{"compound": "MoReS4", "space_group": "Pm", "system": "free-standing 2D crystal, 2 layers", "method": "rev-vdW-DF2", "cleavage energy Ecl [J/m2]": 0.47}
{"compound": "MgSiTe3", "space_group": "R3m", "system": "free-standing 2D crystal, 1 layer", "method": "rVV10", "cleavage energy Ecl [J/m2]": 0.39}